First-principles data

tetragonal InGaPAs (P4̄m2, tetragonal), Sb on the P site (next to 4 In), 1 out of 8; MACE-MPA-0+D3(BJ) (machine-learned potential); substitution energy: 0.61 eV
V2GaC (P63/mmc), Sb substituting for Ga, 1 in 8; r2SCAN+rVV10; substitution energy: 0.89 eV